LaNiO3 (R-3c, rhombohedral) was studied in PBEsol+DMFT, where its largest long-lived d-shell local moment in the paramagnetic state equals 0.549 μB, its maximum instantaneous local moment of a d shell equals 1.345 μB and its quasiparticle mass renormalisation equals 2.653.
LiRu2(P2O7)2 (P-1, triclinic) was studied in DFT-r2SCAN, where its Js equals 0.14 T and its electron spin polarisation at εF equals -100 %.
Within PET-MAD-S 1.6 (machine-learned potential), La3ZnIn2 (P4/mmm) (+2.25% biaxial strain in the (001) plane) is found to have a lowest zone-center optical phonon frequency (negative if imaginary) of 46.69 cm⁻¹.
SnGe2O6 (P42/mnm) (carriers: electrons) was studied in full matrix elements in PBEsol, on HSE06's bands, where its μn computed using full matrix elements equals 400 cm²/Vs.
Within DFT-r2SCAN, La9In3O2 (P-3m1) is found to have a bulk elastic modulus of 51 GPa.
a-Sb0.46Te0.21S0.19Sn0.14 was studied in r²SCAN+rVV10 (remark: a learned potential made the glass), where its gravimetric density equals 5.628 g/cc, its Young's modulus E equals 25.972 GPa, its average coordination number equals 2.883, its average bond length equals 2.816 Å and its energy of formation equals -0.073 eV/atom.
Within r²SCAN+rVV10, C10H18O7 (P2_1, monoclinic) is found to have a H–O nearest-neighbor distance of 0.98 Å, a C–H nearest-neighbor distance of 1.09 Å and a C–O nearest-neighbor distance of 1.21 Å.
Within DFT-HSE06, a Mo atom occupying an In lattice site in bixbyite indium(III) oxide (Ia-3, cubic) (site 24d at 0.28 0 0.25) (remark: further charges may be stable) is found to have a triple donor level (+3/+2) above Ev of 1.59 eV and a triple donor level (+3/+2) below Ec of 1.00 eV.
Within r²SCAN+rVV10, K3NpCl7 (Cm, monoclinic) is found to have a formation energy relative to the convex hull of 34 meV per atom, a cohesive energy of 3.80 eV/atom, a volumetric mass density of 2.91 g/cc and a formation enthalpy with spin-orbit coupling of -2.267 eV/atom.
Sc5Co2Sb (I4/mcm, tetragonal) was studied in DFT-r2SCAN, where its Sc 3d projected DOS at the Fermi level (states/eV per Sc atom) equals 0.71, its Co 3d projected DOS at the Fermi level (states/eV per Co atom) equals 0.52, its Sb 5s projected DOS at the Fermi level (states/eV per Sb atom) equals 0.005 and its Sb 5p projected DOS at the Fermi level (states/eV per Sb atom) equals 0.084.
Within r²SCAN+rVV10, CsYbTe4 (P4/nbm, tetragonal) is found to have a bulk elastic modulus of 29 GPa.
Within SOGGA, RuNiCu2 (R3m, rhombohedral) is found to have a calculated band gap of 0.00 eV.
Within DFT-r2SCAN, Ag2AsS2 (C2/m, monoclinic) is found to have a C44 of 8.3 GPa, a C55 of 7.8 GPa, a C66 of 6.1 GPa, a C15 of -1.0 GPa, a C25 of 1.4 GPa and a C35 of 7.5 GPa.
Within DFT-r2SCAN, KGd3MgHfO8 (P-42_1m, tetragonal) (remark: the magnetic order is undecided) is found to have a maximum local magnetic moment of 6.82 μB, a Js of 0.00 T and an energy advantage of parallel spin alignment over the best alternative arrangement of -2 meV per magnetic atom.
NiC2N2SeS (Cm, monoclinic) (+3% uniaxial strain along [010], other dimensions held) was studied in r²SCAN+rVV10, where its calculated band gap equals 1.18 eV.
Tl2SrTa2O7 (I4/mmm, tetragonal) was studied in DFT-r2SCAN (remark: elastically unstable), where its volumetric mass density equals 8.85 g/cc.
A N atom occupying an O lattice site in BaSi4O9 (P321, trigonal) (site 6g at 0.11 0.79 0.33, in the growth that favours it most) was studied in r²SCAN with HSE06 band edges (remark: further charges may be stable), where its formation energy E_f of the defect with charge +2 for a Fermi level at the top of the valence band equals 0.11 eV, its formation energy E_f of the defect with charge +1 for a Fermi level at the top of the valence band equals 1.27 eV, its formation energy E_f of the defect with charge 0 for a Fermi level at the top of the valence band equals 2.39 eV and its formation energy E_f of the defect with charge -1 for a Fermi level at the top of the valence band equals 4.93 eV.
Within DFT-r2SCAN, a Ti atom occupying a Cd lattice site in wurtzite cadmium selenide (12.5% Ti) is found to have an a-axis length of 4.332 Å, a lattice constant c of 7.058 Å, an avg. dopant–NN distance (4 neighbors) of 2.595 Å and a relative change in volume per atom of -0.666 %.
Within DFT-r2SCAN, MnCo2 (P-3m1) is found to have a mean on-site force constant Φii of Mn of 187 N/m and a mean on-site force constant Φii of Co of 153 N/m.
CsCu2IBrCl (P2_1/m, monoclinic) was studied in r²SCAN+rVV10, where its absolute value of the nuclear quadrupole coupling constant of copper equals 12.8 MHz, its position of the highest-frequency peak in the copper NQR spectrum equals 7.12 MHz, its main component Vzz of the EFG tensor at I equals 20.4 ×10²¹ V/m², its EFG asymmetry (I) equals 0.95, its absolute value of the nuclear quadrupole coupling constant of iodine equals 340 MHz and its position of the highest-frequency peak in the iodine NQR spectrum equals 90.6 MHz.
Ba3Fe2TiO9 (P63mc) was studied in r²SCAN+U, where its bulk modulus divided by modulus of rigidity equals 1.81, its compressional wave velocity equals 6.18 km s⁻¹, its vt equals 3.49 km s⁻¹, its average sound velocity equals 3.88 km s⁻¹, its Debye temperature equals 490 K and its minimum phonon thermal conductivity equals 1.3 W/(m K).
cubic PdCu3 (111) on α-B6O (0001), coincidence cell 3 was studied in r²SCAN+rVV10, where its minimum distance across the interface d_min equals 2.17 Å and its interfacial dipole equals -0.338 eV.
Holes in Cs2NaTlF6 (Fm-3m) was studied in r²SCAN + SOC (remark: The holes are so heavy that they may hop rather than move in bands, which the calculation assumes), where its Seebeck coefficient (1e+18 cm⁻³ doping, 300 K) equals 858 uV/K, its Seebeck coefficient (1e+19 cm⁻³ doping, 300 K) equals 660 uV/K, its Seebeck coefficient (1e+20 cm⁻³ doping, 300 K) equals 461 uV/K and its Seebeck coefficient (1e+21 cm⁻³ doping, 300 K) equals 263 uV/K.
Within rigid-ion Morse (force field), Zn2SnGeO6 (R3) is found to have an elastic constant C44 of 105.8 GPa, a Poisson's ratio (Hill) of 0.279, a longitudinal sound speed in the polycrystalline material of 7.228 km s⁻¹, a transverse acoustic velocity vT in polycrystalline form of 4.002 km s⁻¹ and a θD from the mean sound velocity of 611.8 K.